Within optPBE-vdW, C12H4F4Cl2O2 (space group P-1) is found to have a calculated minimum vertical band gap of 1.342 eV. The (11-20) face of rhombohedral TlAsTe₂ (space group R3m, rhombohedral) (6.2 Å film) was studied in hybrid DFT (HSE06), where its calculated minimum vertical band gap equals 1.147 eV. trigonal BaCa₂Sb₂ (space group P-3m1, trigonal) was studied in DFT (PBEsol), where its calculated minimum vertical band gap equals 1.417 eV. Within vdW-DF3-opt1, rhombohedral ordered SrS₀.₅Se₀.₅ (space group R3m, rhombohedral) is found to have a calculated minimum vertical band gap of 2.714 eV. rhombohedral ordered AlP₀.₅As₀.₅ (space group R3m, rhombohedral) (+2.25% biaxial strain in the (0001) plane, other dimensions held) was studied in SCAN, where its calculated minimum vertical band gap equals 2.397 eV. Within PBE0, tetragonal Cs₂PbCl₅Br (space group I4mm, tetragonal) is found to have a calculated minimum vertical band gap of 2.838 eV. orthorhombic ordered Cs₂ZnSn₀.₅Si₀.₅ (space group Amm2, orthorhombic) was studied in LC-ωPBE+SOC, where its calculated minimum vertical band gap equals 4.632 eV. rhombohedral CsLiTlBi (space group R3m, rhombohedral) was studied in hybrid DFT (HSE06), where its calculated minimum vertical band gap equals 1.078 eV. Within SCAN, brookite TiO₂ (space group Pbca, orthorhombic) (+2.25% shear strain between [010] and [001]) is found to have a calculated minimum vertical band gap of 2.701 eV. As measured, unstrained TiO2 (brookite, Pbca) has a band gap of 3.2 eV. Within DD-r2SCANH, rhombohedral SrCa₂TeO₆ (space group R-3, rhombohedral) is found to have a calculated minimum vertical band gap of 7.274 eV. Within r2SCAN+D3(BJ)-ATM, MgZnTe2 (space group Pmc21) (+2.4% biaxial strain in the (100) plane) is found to have a calculated minimum vertical band gap of 1.963 eV. ScIn2AlN4 (space group R-3m) (at 4 GPa) was studied in DFT (r2SCAN), where its calculated minimum vertical band gap equals 2.410 eV. trigonal K₃ClI₂ (space group P-3m1, trigonal) was studied in r2SCANh, where its calculated minimum vertical band gap equals 4.964 eV. Pb4SnS4Se (space group R-3m) (-1% biaxial strain in the (0001) plane) was studied in hybrid DFT (HSE06), where its calculated minimum vertical band gap equals 0.520 eV, its E_strain equals 1.435 meV per atom and its direction-averaged in-plane stress σ_ip (positive for tension) equals -0.867 GPa. orthorhombic HfSi₂GeO₈ (space group Cmm2, orthorhombic) was studied in mBJ, where its calculated minimum vertical band gap equals 4.562 eV. Within PBE0, Ag2HgSnS4 (space group Ama2) is found to have a calculated minimum vertical band gap of 1.339 eV. In experiments on Ag2HgSnS4 (wurtzite-stannite, Pmn21), the band gap is 1.32 eV. Within hybrid DFT (HSE06), Mg4Pb4Te3SSe4 (space group P1) is found to have a calculated minimum vertical band gap of 1.143 eV. smithsonite (ZnCO₃) (at 4.5 GPa) was studied in DD-RSH-CAM, where its calculated minimum vertical band gap equals 9.399 eV. tetragonal MgAg₂SiS₄ (space group I-4, tetragonal) was studied in DD-RSH-CAM, where its calculated minimum vertical band gap equals 3.717 eV. Within hybrid DFT (HSE06), wurtzite ZnS (space group P6₃mc, hexagonal) (+2.4% uniaxial strain along [11-20]) is found to have a calculated minimum vertical band gap of 3.212 eV. In experiments on unstrained ZnS (2H, P63mc), the band gap is 3.91 eV (2 K, gap at Gamma). rhombohedral ordered IrPTe₀.₇₅S₀.₂₅ (space group R3, rhombohedral) was studied in HISS, where its calculated minimum vertical band gap equals 2.684 eV. rhombohedral NaYSeTe (space group R3m, rhombohedral) was studied in hybrid DFT (HSE06), where its calculated minimum vertical band gap equals 3.066 eV and its hole eff. mass (directional harmonic avg.) equals 0.402 mₑ. rhombohedral K₂CdSnI₆ (space group R3, rhombohedral) (-2% biaxial strain in the (0001) plane) was studied in hybrid DFT (HSE06), where its calculated minimum vertical band gap equals 2.362 eV, its hole eff. mass (directional harmonic avg.) equals 0.701 mₑ, its E_strain equals 2.934 meV per atom and its direction-averaged in-plane stress σ_ip (positive for tension) equals -0.537 GPa. orthorhombic PbCd₄Se₅ (space group Imm2, orthorhombic) (-3% uniaxial strain along [001]) was studied in HSE12, where its calculated minimum vertical band gap equals 2.469 eV. Within hybrid DFT (HSE06), monoclinic Cs₂BaCd₂O₄ (space group C2/m, monoclinic) is found to have a calculated minimum vertical band gap of 2.861 eV. trigonal ordered Cd₀.₂₅Mg₀.₇₅Se₀.₂₅Te₀.₇₅ (space group P3m1, trigonal) was studied in DFT (PBEsol), where its calculated minimum vertical band gap equals 1.323 eV. AlGaS2 (space group Cm) (on the lattice of AlGaSe2) was studied in r2SCAN0, where its calculated minimum vertical band gap equals 3.348 eV. Within DD-PBE0, hexagonal La₂O₃ (+3.6% shear strain between [0001] and [1-100]) is found to have a calculated minimum vertical band gap of 5.818 eV. When La2O3 (C-form, Ia-3) is measured, the optical gap is 5.6 eV (film, onset of strong absorption, UV absorption edge). rhombohedral ordered Hg₀.₇₅Zn₀.₂₅Se (space group R3m, rhombohedral) was studied in hybrid DFT (HSE06), where its calculated minimum vertical band gap equals 0.194 eV. rhombohedral Au₃TaSSe₃ (space group R3m, rhombohedral) was studied in HLE16, where its calculated minimum vertical band gap equals 1.810 eV. Within mTASK, rhombohedral ScZnAlO₄ (space group R3m, rhombohedral) is found to have a calculated minimum vertical band gap of 5.083 eV. Within hybrid DFT (HSE06), tetragonal K₂InH₅ (space group P4/mmm, tetragonal) is found to have a calculated minimum vertical band gap of 2.484 eV.